Calculated properties

Task: estimate the r²SCAN shifted to the HSE06 gap result for monoclinic Ca$_{2}$CeP$_{4}$Zr [#10].
Answer: calculated E$_{onset}$ − E$_{g}$ 0.27 eV, direct absorption onset at α = 10 μm⁻¹ 1.13 eV, direct absorption coefficient at 589 nm 46 per μm and ideal solar cell efficiency for a 0.5 μm thick absorber with direct absorption only 8.4 %

Task: estimate the r²SCAN shifted to the HSE06 gap result for orthorhombic Ir$_{2}$Sb$_{2}$TaY [#31].
Answer: calculated E$_{onset}$ − E$_{g}$ 0.48 eV, direct absorption onset at α = 10 μm⁻¹ 2.16 eV, direct absorption coefficient at 589 nm 7.3 per μm and ideal solar cell efficiency for a 0.5 μm thick absorber with direct absorption only 18.4 %

Task: estimate the r²SCAN shifted to the HSE06 gap result for orthorhombic AgBiCl$_{2}$S [#63].
Answer: calculated E$_{onset}$ − E$_{g}$ 0.70 eV, direct absorption onset at α = 10 μm⁻¹ 3.29 eV, direct absorption coefficient at 589 nm 0.082 per μm and ideal solar cell efficiency for a 0.5 μm thick absorber with direct absorption only 9.3 %

Q: What does r²SCAN shifted to the HSE06 gap give for La2Ag2As3 [C2/m]?
A: The calculated E$_{onset}$ − E$_{g}$ is 0.43 eV, the direct absorption onset at α = 10 μm⁻¹ is 1.21 eV, the direct absorption coefficient at 589 nm is 31 per μm and the ideal solar cell efficiency for a 0.5 μm thick absorber with direct absorption only is 6.6 %.

Q: What does r²SCAN shifted to the HSE06 gap + spin-orbit coupling give for WMoTe2Se2 [P3m1]?
A: The calculated E$_{onset}$ − E$_{g}$ is 0.54 eV, the direct absorption onset at α = 10 μm⁻¹ is 1.84 eV, the direct absorption coefficient at 589 nm is 20 per μm and the ideal solar cell efficiency for a 0.5 μm thick absorber with direct absorption only is 18.2 %.

Q: What does r²SCAN shifted to the HSE06 gap give for ilmenite AgSbO3 [R-3]?
A: The calculated E$_{onset}$ − E$_{g}$ is 0.62 eV, the direct absorption onset at α = 10 μm⁻¹ is 4.15 eV, the direct absorption coefficient at 589 nm is 0.80 per μm and the ideal solar cell efficiency for a 0.5 μm thick absorber with direct absorption only is 16.3 %.

Task: estimate the r²SCAN shifted to the HSE06 gap result for orthorhombic PtCeH₅ [Imm2].
Answer: calculated E$_{onset}$ − E$_{g}$ 0.44 eV, direct absorption onset at α = 10 μm⁻¹ 1.03 eV, direct absorption coefficient at 589 nm 26 per μm and ideal solar cell efficiency for a 0.5 μm thick absorber with direct absorption only 2.0 %

Q: What does r²SCAN+U shifted to the HSE06 gap give for rhombohedral CrO$_{13}$Pb$_{4}$Sb$_{3}$ [#160]?
A: The calculated E$_{onset}$ − E$_{g}$ is 1.44 eV, the direct absorption onset at α = 10 μm⁻¹ is 3.81 eV, the direct absorption coefficient at 589 nm is 0.079 per μm and the ideal solar cell efficiency for a 0.5 μm thick absorber with direct absorption only is 4.8 %.